Formula & Symmetry & Theory & Result \\
\hline
Pd$_{3}$TeS$_{5}$ & Cm & rVV10 & conventional cell volume 359.1 Å³; number of formula units Z 2 \\
LiB$_{3}$ & R$\bar{3}$m & r²SCAN & conventional cell volume (hexagonal axes, 24 atoms) 216.2 Å³ \\